First-principles data

## Pb3CdSe4 [R-3m]
r2SCAN results
remark: without LO-TO splitting
highest Γ-point phonon frequency: 156 cm-1

## orthorhombic intermetallic VGa [Cmcm, no. 63], (001) biaxial strain, ε = +0.75%
PBEsol results
remark: without LO-TO splitting
highest Γ-point phonon frequency: 309 cm-1

## RbLiTa2O6 [Pmm2]
PET-MAD-S 1.6 (machine-learned potential) results
remark: without LO-TO splitting
highest Γ-point phonon frequency: 825 cm-1

## RbNaAuSb [Ama2]
r2SCAN results
remark: without LO-TO splitting
highest Γ-point phonon frequency: 181 cm-1